Simulation summary

1. monoclinic Mg$_3$Ga$_2$O$_4$ (space group #11): DFT (r2SCAN) unit cell volume (Z = 8) 796.3 Å³
2. monoclinic CuNiF$_5$ (space group #15): r²SCAN+U unit cell volume (28 atoms) 338.2 Å³, volume per atom 12.08 Å³
3. orthorhombic lead manganite (space group #62): DFT (r2SCAN) unit cell volume 260.8 Å³, number of formula units Z 4
4. RaTiN2 (space group P21/c): r²SCAN+rVV10 unit cell volume 296.5 Å³, number of atoms in the cell 16
5. monoclinic Pb$_4$SnSe$_4$Te (space group #8): hybrid DFT (HSE06) unit cell volume (Z = 2) 598.1 Å³
6. TcOs (space group P-6m2): DFT (r2SCAN) unit cell volume (2 atoms) 28.16 Å³
7. monoclinic C$_{14}$H$_{10}$N$_6$O$_4$Zn (space group #9): r²SCAN+rVV10 unit cell volume 1512 Å³, number of atoms in the cell 140
8. hexagonal GeBeSeTe (space group #187): rev-vdW-DF2 unit cell volume (8 atoms) 213.3 Å³
9. rock-salt GeS (space group Fm-3m): DFT-PBE unit cell volume 160.2 Å³, number of atoms in the cell 8
10. tetragonal La$_2$MgInN (space group #123): DFT (r2SCAN) unit cell volume 120.2 Å³, number of formula units Z 1, volume per atom 24.04 Å³
11. tetragonal MgN$_2$ (space group #139): rev-vdW-DF2 unit cell volume (Z = 2) 60.75 Å³
12. cubic Ca$_3$PbO$_5$ (space group #215): DFT-PBEsol unit cell volume (9 atoms) 144.8 Å³
13. FeNiB2 (space group Amm2): DFT-PBEsol unit cell volume (Z = 2) 62.46 Å³
14. monoclinic GeSi$_5$ (space group #12): DFT-PBE unit cell volume (24 atoms) 502.4 Å³, volume per atom 20.93 Å³
15. monoclinic K$_3$LaTb$_2$S$_6$ (space group #12): DFT-PBEsol unit cell volume (24 atoms) 629.6 Å³
16. orthorhombic WAlS$_4$ (space group #65): r²SCAN+SOC unit cell volume (12 atoms) 228.5 Å³
17. TlIrS2 (space group P63/mmc): DFT (r2SCAN) unit cell volume (8 atoms) 163.7 Å³
18. rhombohedral CdZn$_2$S$_2$Se (space group #160): PET-OMAD-S (machine-learned potential) unit cell volume (hexagonal axes, Z = 3) 395.1 Å³
19. GaB4As3PSb (space group P1): DFT (r2SCAN) unit cell volume 156.2 Å³, number of atoms in the cell 10
20. rhombohedral cadmium selenide (space group #166): r²SCAN+D3(BJ) unit cell volume (hexagonal axes, Z = 6) 326.7 Å³
21. rhombohedral V$_2$Mn$_3$Co (space group #166): DFT-PBEsol unit cell volume (hexagonal axes, 18 atoms) 203.2 Å³
22. stannite copper cobalt germanium sulfide: DFT (r2SCAN) unit cell volume 290.2 Å³, number of formula units Z 2
23. tetragonal TaNi$_2$Cu (space group #139): r²SCAN-L unit cell volume (Z = 2) 100.6 Å³
24. rhombohedral GaNi$_3$ (space group #166): PET-OMat-S (machine-learned potential) unit cell volume (hexagonal axes, 36 atoms) 410.8 Å³